{"formula": "Al2AsP", "sg": "P-4m2", "case": "at 600 K", "xc": "r2SCAN", "phonon thermal conductivity in the a direction inside one 100 nm grain [W m⁻¹ K⁻¹]": 14, "κL along b in a single 100 nm grain [W m⁻¹ K⁻¹]": 14, "lattice thermal conductivity along the c axis within a single 100 nm grain [W m⁻¹ K⁻¹]": 9.7}
{"formula": "C14H14F2N2NiO10S2", "sg": "P-1", "xc": "r2SCAN+rVV10", "per-atom electron population of the occupied F(2p) states": 5.2, "occupied F 2p band centre relative to the VBM [eV]": -6.11}
{"formula": "Sc2RhZn3 intermetallic", "sg": "R-3m", "xc": "r2SCAN", "L*": 78, "a*": 1, "CIELAB b*": 8, "C*ab": 8}
{"formula": "Y2RhIr3Ga4 intermetallic", "sg": "P-4m2", "xc": "r2SCAN", "Re(ε) at 633 nm": -2.2, "imaginary part of the relative permittivity at 633 nm": 21}
{"formula": "YRhO3 (yttrium rhodium oxide)", "sg": "Pnma", "xc": "GW (G0W0@r2SCAN)", "calculated bandgap energy [eV]": 2.12}
{"formula": "Ru3Al2Si3 (ruthenium aluminum silicide)", "sg": "P-1", "case": "Al antisite on the Si site, Wyckoff 2i, at 0.46 0.58 0.65 in direct coordinates", "xc": "HSE06", "(0/−) acceptor level above the valence band [eV]": 0.00, "(0/−) acceptor level below the conduction band [eV]": 0.60}
{"formula": "Cs3 O16 P3 Re4", "sg": "P-43m", "xc": "r2SCAN", "per-atom electron population of the occupied O(2p) states": 4.9, "occupied O 2p band centre relative to the VBM [eV]": -6.67}
{"formula": "Ag1 In1 Sb1 Se4", "sg": "Imma", "xc": "r2SCAN+rVV10", "unscreened free-carrier plasma energy ħω_p [eV]": 2.05, "minimum unscreened ħω_p over polarizations [eV]": 1.91, "lowest plasmon energy [eV]": 15.71, "absorptance averaged over the solar spectrum in the opaque limit [%]": 69, "luminous transmittance T_lum for a 10 nm thin film [%]": 50, "bandwidth of hyperbolic dispersion [eV]": 0.00}
{"formula": "Rb3NaAg2Bi2 intermetallic", "sg": "Pm", "xc": "r2SCAN", "calculated minimum direct band gap [eV]": 1.164}
{"formula": "Zr3NbAl12", "sg": "P4mm", "xc": "r2SCAN", "ρλ along the worst axis [×10⁻¹⁶ Ω m²]": 43.7}
{"formula": "Sr2NiPd3Ga4", "sg": "P-4m2", "xc": "r2SCAN", "ρλ along the worst axis [×10⁻¹⁶ Ω m²]": 27.1}
{"formula": "Li5VO4", "sg": "P-1", "xc": "r2SCAN+U", "net magnetization [μ_B/atom]": 0.00}
{"formula": "gamma titanium monoaluminide", "xc": "revPBE+D3", "B0 [GPa]": 128, "lab value": "TiAl (γ, P4/mmm): bulk modulus 111 GPa"}
{"formula": "TeO3", "sg": "P6322", "xc": "r2SCAN shifted to the HSE06 gap", "long-wavelength refractive index": 2.13, "high-frequency dielectric constant ε∞": 4.54, "refractive index at a wavelength of 589 nm": 2.34, "long-wavelength birefringence": 0.019, "birefringence at a wavelength of 589 nm": 0.053, "direct absorption onset at α = 1 μm⁻¹ [eV]": 2.16}
{"formula": "Au2 Hg1 S3 Si1 Te1", "sg": "Cm", "case": "(001)-plane biaxial strain: +0.75%", "xc": "r2SCAN", "calculated minimum direct band gap [eV]": 0.440}
{"formula": "La2NiAu3Sn4 intermetallic", "sg": "P-4m2", "xc": "r2SCAN", "main component Vzz of the EFG tensor at La [×10²¹ V/m²]": 4.50, "quadrupole asymmetry parameter for lanthanum": 0.24, "abs(CQ) for La [MHz]": 22.4, "highest nuclear quadrupole resonance frequency of lanthanum [MHz]": 4.78, "main component Vzz of the EFG tensor at Ni [×10²¹ V/m²]": -0.88, "quadrupole asymmetry parameter for nickel": 0.00}
{"formula": "AlVO4 (aluminium orthovanadate)", "sg": "P-1", "case": "O vacancy defect, Wyckoff 2i, at 0.16 0.37 0.67 in direct coordinates", "xc": "r2SCAN with HSE06 band edges", "remark": "further charges may be stable", "(2+/+) double donor level above the valence band [eV]": 2.10, "(2+/+) double donor level below the conduction band [eV]": 2.62, "(+/0) donor level above the valence band [eV]": 3.54, "(+/0) donor level below the conduction band [eV]": 1.17}
{"formula": "CaMoO4 (calcium molybdenum oxide)", "sg": "C2/m", "case": "electrons", "xc": "r2SCAN with spin–orbit coupling", "thermoelectric power at 300 K and a carrier density of 1e+18 cm⁻³ [μV/K]": -602, "thermoelectric power at 300 K and a carrier density of 1e+19 cm⁻³ [μV/K]": -404, "thermoelectric power at 300 K and a carrier density of 1e+20 cm⁻³ [μV/K]": -213, "thermoelectric power at 300 K and a carrier density of 1e+21 cm⁻³ [μV/K]": -57}
{"formula": "Ac2CoSi3 (actinium cobalt silicide)", "sg": "Fmmm", "xc": "r2SCAN", "average volume per atom [A^3/atom]": 23.1}
{"formula": "CsIn2CrCl6 (cesium indium chromium chloride)", "sg": "Pmn2_1", "xc": "r2SCAN+U+rVV10", "energy above the hull (EAH) [meV/atom]": 54, "ρ [g/cm^3]": 3.65}
{"formula": "AgBF4 (silver fluoborate)", "sg": "Pnma", "xc": "r2SCAN", "ratio of bulk to shear moduli (K/G)": 3.70, "longitudinal sound velocity [km/s]": 3.55, "shear-wave speed cs [km/s]": 1.58, "Debye-averaged speed of sound [km/s]": 1.78, "Debye temperature (ΘD) [K]": 234, "theoretical minimum κL [W m⁻¹ K⁻¹]": 0.72}
{"formula": "K3NaTe2 (potassium sodium telluride)", "sg": "Ibam", "xc": "r2SCAN+rVV10", "ΔEf [eV/atom]": -1.17}
{"formula": "CaMgSn intermetallic", "sg": "P-62m", "xc": "r2SCAN", "abs(CQ) for Mg [MHz]": 2.83, "highest nuclear quadrupole resonance frequency of magnesium [MHz]": 0.782}
{"formula": "monoclinic hafnium(IV) oxide", "sg": "P2_1/c", "case": "Li–S complex (Li_i–S_O)", "xc": "HSE06", "remark": "some electrons of S_O–Li_i(0) may be the host's own; a level of S_O–Li_i may be missing", "E_bind (S_O^0 + Li_i^0 → (S_O-Li_i)^0, energy released on pairing) [eV]": 0.28}
{"formula": "KCoMnS3 (potassium cobalt manganese sulfide)", "sg": "P2_1/m", "xc": "r2SCAN", "abs(CQ) for Co [MHz]": 45.7, "highest nuclear quadrupole resonance frequency of cobalt [MHz]": 9.30, "main component Vzz of the EFG tensor at Mn [×10²¹ V/m²]": 0.84, "quadrupole asymmetry parameter for manganese": 0.43, "abs(CQ) for Mn [MHz]": 6.71, "highest nuclear quadrupole resonance frequency of manganese [MHz]": 1.94}
{"formula": "BaSrW2O8", "sg": "I-4m2", "xc": "r2SCAN", "energy separation ΔE to the next valence band [eV]": 0.00}
{"formula": "V3Mo5 intermetallic", "sg": "P4/mmm", "case": "at 4 gigapascals", "xc": "PBEsol", "calculated bandgap energy [eV]": 0.00}
{"formula": "RbPaF6 (rubidium protactinium fluoride)", "sg": "Cmme", "xc": "r2SCAN", "remark": "doubtful: it includes the strain energy of another functional's geometry", "ΔEf [eV/atom]": -3.80}
{"formula": "trigonal Te", "sg": "P3121", "case": "(10-10) surface, ending in Te over Te and Te", "xc": "r2SCAN+rVV10", "half the trace of the surface stress tensor (tensile positive) [N/m]": 0.4}
{"formula": "TmLu3Al8 intermetallic", "sg": "P3m1", "xc": "r2SCAN", "ρ [g/cm^3]": 6.57, "decomposition energy (negative if stable) [meV/atom]": 11, "density of states at the Fermi level [per eV per atom]": 0.53}
{"formula": "CaCo4P2", "sg": "P42/mnm", "xc": "r2SCAN", "ρλ along the worst axis [×10⁻¹⁶ Ω m²]": 39.0}
{"formula": "ScNb2", "sg": "I4/mmm", "xc": "r2SCAN", "stiffness matrix element C11 [GPa]": 177, "stiffness matrix element C12 [GPa]": 76.2, "stiffness matrix element C13 [GPa]": 69.1, "stiffness matrix element C33 [GPa]": 156, "stiffness matrix element C44 [GPa]": 16.1, "stiffness matrix element C66 [GPa]": 63.2}